We ran r2SCAN+rVV10 on Tl2CS3 (C2/c) and found that its net magnetic moment is 0.00 μB/formula unit. We ran r2SCAN meta-GGA on In5Mn2Nb4 (P2/m) and found that its total magnetization per formula unit is 0.00 μ_B. When ZrSnF6 (P2/c) is calculated with r2SCAN+rVV10, the magnetic moment is 0.00 μB per formula unit. When FeSn2Te2F2 (P-4m2) is calculated with r2SCAN meta-GGA, the net moment is 0.00 μB/formula unit.